Simulation summary

* As1 In3 Te4 Zn1 in P1: r²SCAN+rVV10 formation energy from the elements -0.45 eV/atom
* Ir10 Nb1 Ta1 in C2/m: DFT-PBEsol formation energy from the elements -0.39 eV/atom